## Zr2HgAl [I4/mmm]
DFT-r2SCAN results
ΔH_f: -0.3 eV per atom